DFT results

Al0.8125Ga0.1875As/Al0.625Ga0.375As on GaAs(001); HSE06 + SOC; band offset CBM(second layer) − CBM(first layer): 0.101 eV; band offset VBM(first layer) − VBM(second layer): -0.114 eV; calculated Eg(first layer): 1.967 eV; calculated Eg(second layer): 1.955 eV
Si₀.₈₇₅Ge₀.₁₂₅/Si₀.₉₆₈₇₅Sn₀.₀₃₁₂₅ heterojunction, coherently strained to (110)-oriented Si; HSE06 + SOC; band offset CBM(second layer) − CBM(first layer): -0.060 eV; band offset VBM(first layer) − VBM(second layer): -0.008 eV; calculated Eg(first layer): 1.016 eV; calculated Eg(second layer): 0.948 eV
InSb/In0.25Ga0.75Sb on InAs0.3125Sb0.6875(001); HSE06 + SOC (remark: a layer has next to no gap); band offset CBM(second layer) − CBM(first layer): -0.115 eV; band offset VBM(first layer) − VBM(second layer): -0.032 eV; calculated Eg(first layer): 0.111 eV; calculated Eg(second layer): -0.036 eV
In₀.₄₃₇₅Al₀.₁₂₅Ga₀.₄₃₇₅As/In₀.₅₆₂₅Ga₀.₄₃₇₅As₀.₈₇₅P₀.₁₂₅ heterojunction, coherently strained to (001)-oriented InP; HSE06 + SOC; band offset CBM(second layer) − CBM(first layer): -0.127 eV; band offset VBM(first layer) − VBM(second layer): -0.003 eV; calculated Eg(first layer): 0.837 eV; calculated Eg(second layer): 0.707 eV
In₀.₀₆₂₅Ga₀.₉₃₇₅As₀.₀₆₂₅P₀.₅Sb₀.₄₃₇₅/Ge heterojunction, coherently strained to (110)-oriented Ge; HSE06 + SOC (remark: this method failed a lab check: barrier for electrons); band offset CBM(second layer) − CBM(first layer): -0.133 eV
Si₀.₈₁₂₅Ge₀.₁₈₇₅/Si heterojunction, coherently strained to (001)-oriented Si₀.₈₁₂₅Ge₀.₁₈₇₅; HSE06 + SOC; band offset CBM(second layer) − CBM(first layer): -0.146 eV; band offset VBM(first layer) − VBM(second layer): 0.107 eV; calculated Eg(first layer): 1.040 eV; calculated Eg(second layer): 1.001 eV
Si0.5625Ge0.3125Sn0.125/Ge on Si0.5Ge0.5(001); HSE06 + SOC; band offset CBM(second layer) − CBM(first layer): 0.280 eV; band offset VBM(first layer) − VBM(second layer): -0.296 eV; calculated Eg(first layer): 0.697 eV; calculated Eg(second layer): 0.681 eV
CdSe/Hg₀.₀₆₂₅Cd₀.₉₃₇₅S₀.₄₃₇₅Te₀.₅₆₂₅ heterojunction, coherently strained to (001)-oriented ZnTe; HSE06 + SOC; band offset CBM(second layer) − CBM(first layer): 0.210 eV; band offset VBM(first layer) − VBM(second layer): -0.499 eV; calculated Eg(first layer): 1.381 eV; calculated Eg(second layer): 1.092 eV
Ge/Si₀.₉₀₆₂₅Sn₀.₀₉₃₇₅ heterojunction, coherently strained to (001)-oriented Si; HSE06 + SOC; band offset CBM(second layer) − CBM(first layer): -0.429 eV; calculated Eg(first layer): 0.455 eV; calculated Eg(second layer): 0.693 eV
InP/In₀.₉₃₇₅Al₀.₀₆₂₅As₀.₁₈₇₅P₀.₈₁₂₅ heterojunction, coherently strained to (001)-oriented InP; HSE06 + SOC; band offset CBM(second layer) − CBM(first layer): -0.005 eV; band offset VBM(first layer) − VBM(second layer): -0.074 eV; calculated Eg(first layer): 1.384 eV; calculated Eg(second layer): 1.306 eV
In0.75Ga0.25As/In0.125Al0.6875Ga0.1875As0.625Sb0.375 on InP(001); HSE06 + SOC; band offset CBM(second layer) − CBM(first layer): 1.10 eV; band offset VBM(first layer) − VBM(second layer): 0.00436 eV; calculated Eg(first layer): 0.448 eV; calculated Eg(second layer): 1.55 eV
In₀.₆₈₇₅Al₀.₃₁₂₅P/Ge heterojunction, coherently strained to (110)-oriented Ge; HSE06 + SOC (remark: this method failed a lab check: barrier for electrons); band offset CBM(second layer) − CBM(first layer): -0.226 eV
Zn₀.₇₅Mg₀.₂₅Te/InAs heterojunction, coherently strained to (110)-oriented InAs; HSE06 + SOC (remark: this method failed a lab check: barrier for electrons); band offset CBM(second layer) − CBM(first layer): -1.610 eV
PbTiO₃/K₀.₅Na₀.₅SbO₃ heterojunction, coherently strained to (001)-oriented Ba₀.₅Pb₀.₅TiO₃; a dielectric-dependent hybrid + SOC (remark: this method failed a lab check: barrier for electrons); band offset CBM(second layer) − CBM(first layer): -1.93 eV
MgSe/Zn₀.₀₆₂₅Cd₀.₉₃₇₅Se heterojunction, coherently strained to (001)-oriented GaSb; HSE06 + SOC; band offset CBM(second layer) − CBM(first layer): -1.24 eV; band offset VBM(first layer) − VBM(second layer): -0.723 eV; calculated Eg(first layer): 3.36 eV; calculated Eg(second layer): 1.40 eV
BaTiO₃/SrTi₀.₅Ge₀.₅O₃ heterojunction, coherently strained to (001)-oriented SrTiO₃; a dielectric-dependent hybrid + SOC (remark: this method failed a lab check: barrier for electrons); band offset CBM(second layer) − CBM(first layer): 1.34 eV
ZnTe/CdSe₀.₅Te₀.₅ heterojunction, coherently strained to (001)-oriented ZnTe; HSE06 + SOC; band offset CBM(second layer) − CBM(first layer): -1.11 eV; band offset VBM(first layer) − VBM(second layer): 0.215 eV; calculated Eg(first layer): 1.99 eV; calculated Eg(second layer): 1.10 eV
β-Al0.75Ga1.25O3/β-Al0.25Ga1.75O3 on β-AlGaO3(010); a dielectric-dependent hybrid + SOC; band offset CBM(second layer) − CBM(first layer): -0.563 eV; calculated Eg(first layer): 6.045 eV; calculated Eg(second layer): 5.470 eV
PbHfO₃/LaScO₃ heterojunction, coherently strained to (001)-oriented BaHf₀.₇₅Ti₀.₂₅O₃; a dielectric-dependent hybrid + SOC (remark: this method failed a lab check: barrier for electrons); band offset CBM(second layer) − CBM(first layer): 1.981 eV
Si₀.₈₁₂₅Ge₀.₁₈₇₅/Si₀.₆₂₅Ge₀.₃₇₅ heterojunction, coherently strained to (001)-oriented Ge; HSE06 + SOC; band offset CBM(second layer) − CBM(first layer): 0.171 eV; band offset VBM(first layer) − VBM(second layer): -0.0821 eV; calculated Eg(first layer): 0.513 eV; calculated Eg(second layer): 0.602 eV
Al₀.₁₈₇₅Ga₀.₈₁₂₅As₀.₄₃₇₅P₀.₅₆₂₅/GaAs heterojunction, coherently strained to (001)-oriented In₀.₃₁₂₅Al₀.₆₈₇₅P; HSE06 + SOC; band offset CBM(second layer) − CBM(first layer): -0.188 eV; band offset VBM(first layer) − VBM(second layer): -0.373 eV; calculated Eg(first layer): 1.924 eV; calculated Eg(second layer): 1.363 eV
Hg₀.₁₂₅Zn₀.₈₇₅Te/ZnTe heterojunction, coherently strained to (110)-oriented ZnTe; HSE06 + SOC; band offset CBM(second layer) − CBM(first layer): 0.246 eV; band offset VBM(first layer) − VBM(second layer): 0.140 eV; calculated Eg(first layer): 1.603 eV; calculated Eg(second layer): 1.989 eV
Zn0.3125Cd0.6875Se/MgSe0.75Te0.25 on InP(001); HSE06 + SOC; band offset CBM(second layer) − CBM(first layer): 1.10 eV; band offset VBM(first layer) − VBM(second layer): 0.180 eV; calculated Eg(first layer): 1.56 eV; calculated Eg(second layer): 2.84 eV
GaSb/In0.75Al0.25As0.4375Sb0.5625 on GaSb(001); HSE06 + SOC; band offset CBM(second layer) − CBM(first layer): -0.308 eV; band offset VBM(first layer) − VBM(second layer): 0.216 eV; calculated Eg(first layer): 0.589 eV; calculated Eg(second layer): 0.497 eV